Simulation summary

crystal  symmetry  functional  result  experiment
rutile nickelous fluoride  P4_2/mnm, no. 136  r²SCAN  site-resolved spin magnetic moment of Ni 1.70 μ_B  ordered moment = 2 μB (tetragonal, for Ni, 23 K)
trigonal Ni31Si12  P321, no. 150  optB88-vdW  site-resolved spin magnetic moment of Ni 0.00 μ_B  -
cubic NiO (nickelous oxide)  Fm-3m, no. 225  LDA  site-resolved spin magnetic moment of Ni 1.14 μ_B  ordered moment = 1.77 μB (for Ni)
L21 Ni2TiGa  -  rev-vdW-DF2  site-resolved spin magnetic moment of Ni 0.00 μ_B; site-resolved spin magnetic moment of Ti 0.00 μ_B  -